Simulation summary

Crystal & Symmetry & System & Theory & E$_{rel}$ (lowest found at r = 3.64 Å, q = -2, zero at the nearest pair) [eV] \\
\hline
beta-Ga2O3 & C2/m & Al on Ga's site next to C on O's site & DFT-r2SCAN & -0.64 \\